We ran r2SCAN on La2Ni3Ga [P63/mmc] and found that its 11 component of the elastic stiffness tensor in Voigt notation is 119 GPa, its 12 component of the elastic stiffness tensor in Voigt notation is 100 GPa, its 13 component of the elastic stiffness tensor in Voigt notation is 59.8 GPa, its 33 component of the elastic stiffness tensor in Voigt notation is 106 GPa and its 44 component of the elastic stiffness tensor in Voigt notation is 18.1 GPa.
We ran r2SCAN+rVV10 on C26H24N2NiO2S4 [P-1, triclinic] and found that its 45 component of the elastic stiffness tensor in Voigt notation is 1.0 GPa, its 46 component of the elastic stiffness tensor in Voigt notation is 0.7 GPa and its 56 component of the elastic stiffness tensor in Voigt notation is -2.2 GPa.
We ran r2SCAN on AgSr2GeSi2 [Fmmm, orthorhombic] and found that its 11 component of the elastic stiffness tensor in Voigt notation is 156 GPa, its 12 component of the elastic stiffness tensor in Voigt notation is 20.6 GPa, its 13 component of the elastic stiffness tensor in Voigt notation is 35.8 GPa, its 22 component of the elastic stiffness tensor in Voigt notation is 91.5 GPa, its 23 component of the elastic stiffness tensor in Voigt notation is 20.1 GPa and its 33 component of the elastic stiffness tensor in Voigt notation is 157 GPa.
We ran r2SCAN on La5MgCu4 [P4/mmm] and found that its 11 component of the elastic stiffness tensor in Voigt notation is 73.5 GPa, its 12 component of the elastic stiffness tensor in Voigt notation is 37.4 GPa, its 13 component of the elastic stiffness tensor in Voigt notation is 39.6 GPa, its 33 component of the elastic stiffness tensor in Voigt notation is 60.2 GPa, its 44 component of the elastic stiffness tensor in Voigt notation is 22.8 GPa and its 66 component of the elastic stiffness tensor in Voigt notation is 21.5 GPa.
We ran r2SCAN on FeYB2 [Pnma, orthorhombic] and found that its 44 component of the elastic stiffness tensor in Voigt notation is 145 GPa, its 55 component of the elastic stiffness tensor in Voigt notation is 110 GPa and its 66 component of the elastic stiffness tensor in Voigt notation is 112 GPa.
When AlGa2Sb3 [I-4m2, tetragonal] is calculated with r2SCAN+rVV10, the 11 component of the elastic stiffness tensor in Voigt notation is 107 GPa, the 12 component of the elastic stiffness tensor in Voigt notation is 21.1 GPa, the 13 component of the elastic stiffness tensor in Voigt notation is 40.6 GPa, the 33 component of the elastic stiffness tensor in Voigt notation is 88.2 GPa, the 44 component of the elastic stiffness tensor in Voigt notation is 42.8 GPa and the 66 component of the elastic stiffness tensor in Voigt notation is 23.7 GPa.
When GaZn4Sc5 [P4/mmm, tetragonal] is calculated with r2SCAN, the 11 component of the elastic stiffness tensor in Voigt notation is 119 GPa, the 12 component of the elastic stiffness tensor in Voigt notation is 64.5 GPa, the 13 component of the elastic stiffness tensor in Voigt notation is 65.9 GPa, the 33 component of the elastic stiffness tensor in Voigt notation is 119 GPa, the 44 component of the elastic stiffness tensor in Voigt notation is 77.4 GPa and the 66 component of the elastic stiffness tensor in Voigt notation is 76.5 GPa.
When monoclinic WNb12O33 is calculated with r2SCAN, the 44 component of the elastic stiffness tensor in Voigt notation is 51.7 GPa, the 55 component of the elastic stiffness tensor in Voigt notation is 83.7 GPa, the 66 component of the elastic stiffness tensor in Voigt notation is 47.5 GPa, the 15 component of the elastic stiffness tensor in Voigt notation is -45.3 GPa, the 25 component of the elastic stiffness tensor in Voigt notation is -5.4 GPa and the 35 component of the elastic stiffness tensor in Voigt notation is 49.2 GPa.
When Sr5Si4 [C2/m, monoclinic] is calculated with r2SCAN, the 11 component of the elastic stiffness tensor in Voigt notation is 52.4 GPa, the 12 component of the elastic stiffness tensor in Voigt notation is 31.3 GPa, the 13 component of the elastic stiffness tensor in Voigt notation is 23.9 GPa, the 22 component of the elastic stiffness tensor in Voigt notation is 86.0 GPa, the 23 component of the elastic stiffness tensor in Voigt notation is 21.8 GPa and the 33 component of the elastic stiffness tensor in Voigt notation is 68.4 GPa.
When Co4GaSe8 [F-43m] is calculated with r2SCAN, the 11 component of the elastic stiffness tensor in Voigt notation is 101 GPa, the 12 component of the elastic stiffness tensor in Voigt notation is 56.3 GPa and the 44 component of the elastic stiffness tensor in Voigt notation is 15.8 GPa.
We ran r2SCAN on Gd4B4O11F2 [C2/c] and found that its 11 component of the elastic stiffness tensor in Voigt notation is 273 GPa, its 12 component of the elastic stiffness tensor in Voigt notation is 95.1 GPa, its 13 component of the elastic stiffness tensor in Voigt notation is 88.7 GPa, its 22 component of the elastic stiffness tensor in Voigt notation is 264 GPa, its 23 component of the elastic stiffness tensor in Voigt notation is 117 GPa and its 33 component of the elastic stiffness tensor in Voigt notation is 254 GPa.
We ran r2SCAN on RuMgLa2O6 [R-3, rhombohedral] and found that its 11 component of the elastic stiffness tensor in Voigt notation is 284 GPa, its 12 component of the elastic stiffness tensor in Voigt notation is 125 GPa, its 13 component of the elastic stiffness tensor in Voigt notation is 108 GPa, its 33 component of the elastic stiffness tensor in Voigt notation is 255 GPa, its 44 component of the elastic stiffness tensor in Voigt notation is 65.5 GPa and its 14 component of the elastic stiffness tensor in Voigt notation is 1.1 GPa.
When Pd4Ti2HfAs4 [Pm, monoclinic] is calculated with r2SCAN, the 46 component of the elastic stiffness tensor in Voigt notation is 0.4 GPa.
When Au3SrBa [Cmcm, orthorhombic] is calculated with r2SCAN, the 11 component of the elastic stiffness tensor in Voigt notation is 55.4 GPa, the 12 component of the elastic stiffness tensor in Voigt notation is 30.7 GPa, the 13 component of the elastic stiffness tensor in Voigt notation is 34.6 GPa, the 22 component of the elastic stiffness tensor in Voigt notation is 79.9 GPa, the 23 component of the elastic stiffness tensor in Voigt notation is 47.5 GPa and the 33 component of the elastic stiffness tensor in Voigt notation is 75.4 GPa.
When CrW2TeO12 [P1] is calculated with r2SCAN, the 45 component of the elastic stiffness tensor in Voigt notation is 0.7 GPa, the 46 component of the elastic stiffness tensor in Voigt notation is -2.2 GPa and the 56 component of the elastic stiffness tensor in Voigt notation is 10.6 GPa.
When Al2MgSr6 [Immm, orthorhombic] is calculated with r2SCAN, the 11 component of the elastic stiffness tensor in Voigt notation is 33.6 GPa, the 12 component of the elastic stiffness tensor in Voigt notation is 12.7 GPa, the 13 component of the elastic stiffness tensor in Voigt notation is 7.9 GPa, the 22 component of the elastic stiffness tensor in Voigt notation is 33.5 GPa, the 23 component of the elastic stiffness tensor in Voigt notation is 12.5 GPa and the 33 component of the elastic stiffness tensor in Voigt notation is 41.7 GPa.
When cupric selenite (CuSeO3) [P-1, triclinic] is calculated with r2SCAN, the 44 component of the elastic stiffness tensor in Voigt notation is 15.0 GPa, the 55 component of the elastic stiffness tensor in Voigt notation is 37.0 GPa, the 66 component of the elastic stiffness tensor in Voigt notation is 23.3 GPa, the 14 component of the elastic stiffness tensor in Voigt notation is -3.7 GPa, the 15 component of the elastic stiffness tensor in Voigt notation is 4.7 GPa and the 16 component of the elastic stiffness tensor in Voigt notation is 7.1 GPa.
When Au6MgCa2 [P-3m1, trigonal] is calculated with r2SCAN, the 11 component of the elastic stiffness tensor in Voigt notation is 94.9 GPa, the 12 component of the elastic stiffness tensor in Voigt notation is 72.7 GPa, the 13 component of the elastic stiffness tensor in Voigt notation is 80.0 GPa, the 33 component of the elastic stiffness tensor in Voigt notation is 107 GPa, the 44 component of the elastic stiffness tensor in Voigt notation is 14.6 GPa and the 14 component of the elastic stiffness tensor in Voigt notation is 3.8 GPa.
We ran r2SCAN on Gd2Si2O7 [P-1] and found that its 44 component of the elastic stiffness tensor in Voigt notation is 28.5 GPa, its 55 component of the elastic stiffness tensor in Voigt notation is 54.8 GPa, its 66 component of the elastic stiffness tensor in Voigt notation is 53.0 GPa, its 14 component of the elastic stiffness tensor in Voigt notation is 1.1 GPa, its 15 component of the elastic stiffness tensor in Voigt notation is 20.1 GPa and its 16 component of the elastic stiffness tensor in Voigt notation is 5.8 GPa.
When Cr3NiP6Te2O24 [P1, triclinic] is calculated with r2SCAN+U, the 24 component of the elastic stiffness tensor in Voigt notation is -2.3 GPa, the 25 component of the elastic stiffness tensor in Voigt notation is -2.7 GPa, the 26 component of the elastic stiffness tensor in Voigt notation is 0.9 GPa, the 34 component of the elastic stiffness tensor in Voigt notation is -4.1 GPa, the 35 component of the elastic stiffness tensor in Voigt notation is 0.6 GPa and the 36 component of the elastic stiffness tensor in Voigt notation is -3.4 GPa.
We ran r2SCAN on LaPd8Al4 [I4/mmm] and found that its 11 component of the elastic stiffness tensor in Voigt notation is 229 GPa, its 12 component of the elastic stiffness tensor in Voigt notation is 124 GPa, its 13 component of the elastic stiffness tensor in Voigt notation is 92.9 GPa, its 33 component of the elastic stiffness tensor in Voigt notation is 219 GPa, its 44 component of the elastic stiffness tensor in Voigt notation is 36.4 GPa and its 66 component of the elastic stiffness tensor in Voigt notation is 62.7 GPa.
When Ga3Ir2Mg2 [C2/m, monoclinic] is calculated with r2SCAN, the 44 component of the elastic stiffness tensor in Voigt notation is 88.8 GPa, the 55 component of the elastic stiffness tensor in Voigt notation is 42.8 GPa, the 66 component of the elastic stiffness tensor in Voigt notation is 50.1 GPa, the 15 component of the elastic stiffness tensor in Voigt notation is 9.6 GPa, the 25 component of the elastic stiffness tensor in Voigt notation is 4.4 GPa and the 35 component of the elastic stiffness tensor in Voigt notation is 33.0 GPa.
When Ga3FeY3Ge2 [P-62m, hexagonal] is calculated with r2SCAN, the 11 component of the elastic stiffness tensor in Voigt notation is 140 GPa, the 12 component of the elastic stiffness tensor in Voigt notation is 49.5 GPa, the 13 component of the elastic stiffness tensor in Voigt notation is 53.4 GPa, the 33 component of the elastic stiffness tensor in Voigt notation is 191 GPa and the 44 component of the elastic stiffness tensor in Voigt notation is 81.2 GPa.
When CuCaBaF7 [P21/c, monoclinic] is calculated with r2SCAN, the 11 component of the elastic stiffness tensor in Voigt notation is 77.0 GPa, the 12 component of the elastic stiffness tensor in Voigt notation is 50.7 GPa, the 13 component of the elastic stiffness tensor in Voigt notation is 38.8 GPa, the 22 component of the elastic stiffness tensor in Voigt notation is 91.6 GPa, the 23 component of the elastic stiffness tensor in Voigt notation is 42.9 GPa and the 33 component of the elastic stiffness tensor in Voigt notation is 107 GPa.
We ran r2SCAN on InYCa [P3m1, trigonal] and found that its 11 component of the elastic stiffness tensor in Voigt notation is 88.7 GPa, its 12 component of the elastic stiffness tensor in Voigt notation is 37.6 GPa, its 13 component of the elastic stiffness tensor in Voigt notation is 17.6 GPa, its 33 component of the elastic stiffness tensor in Voigt notation is 76.6 GPa, its 44 component of the elastic stiffness tensor in Voigt notation is 34.6 GPa and its 14 component of the elastic stiffness tensor in Voigt notation is -2.1 GPa.
When Y3Ag2Al9 [Immm] is calculated with r2SCAN, the 44 component of the elastic stiffness tensor in Voigt notation is 62.3 GPa, the 55 component of the elastic stiffness tensor in Voigt notation is 68.9 GPa and the 66 component of the elastic stiffness tensor in Voigt notation is 58.4 GPa.
When PrKTe2 [R-3m, rhombohedral] is calculated with r2SCAN+rVV10, the 11 component of the elastic stiffness tensor in Voigt notation is 59.6 GPa, the 12 component of the elastic stiffness tensor in Voigt notation is 15.9 GPa, the 13 component of the elastic stiffness tensor in Voigt notation is 18.9 GPa, the 33 component of the elastic stiffness tensor in Voigt notation is 42.9 GPa, the 44 component of the elastic stiffness tensor in Voigt notation is 21.6 GPa and the 14 component of the elastic stiffness tensor in Voigt notation is 9.2 GPa.
We ran r2SCAN on Ba4MgC4N8F2 [P21/c, monoclinic] and found that its 11 component of the elastic stiffness tensor in Voigt notation is 91.8 GPa, its 12 component of the elastic stiffness tensor in Voigt notation is 48.2 GPa, its 13 component of the elastic stiffness tensor in Voigt notation is 51.1 GPa, its 22 component of the elastic stiffness tensor in Voigt notation is 94.0 GPa, its 23 component of the elastic stiffness tensor in Voigt notation is 69.2 GPa and its 33 component of the elastic stiffness tensor in Voigt notation is 90.6 GPa.
When NbFe4Au [F-43m] is calculated with r2SCAN, the 11 component of the elastic stiffness tensor in Voigt notation is 224 GPa, the 12 component of the elastic stiffness tensor in Voigt notation is 131 GPa and the 44 component of the elastic stiffness tensor in Voigt notation is 110 GPa.
We ran r2SCAN+rVV10 on bismuth trisulfide (Bi2S3) [C2/m, monoclinic] and found that its 46 component of the elastic stiffness tensor in Voigt notation is 0.1 GPa.
When Ni3Ta2S8 [Pbam, orthorhombic] is calculated with r2SCAN, the 44 component of the elastic stiffness tensor in Voigt notation is 21.8 GPa, the 55 component of the elastic stiffness tensor in Voigt notation is 25.8 GPa and the 66 component of the elastic stiffness tensor in Voigt notation is 38.7 GPa.
We ran r2SCAN on Al4Ga4Mg3 [Immm, orthorhombic] and found that its 11 component of the elastic stiffness tensor in Voigt notation is 91.0 GPa, its 12 component of the elastic stiffness tensor in Voigt notation is 52.7 GPa, its 13 component of the elastic stiffness tensor in Voigt notation is 47.4 GPa, its 22 component of the elastic stiffness tensor in Voigt notation is 67.6 GPa, its 23 component of the elastic stiffness tensor in Voigt notation is 69.6 GPa and its 33 component of the elastic stiffness tensor in Voigt notation is 97.4 GPa.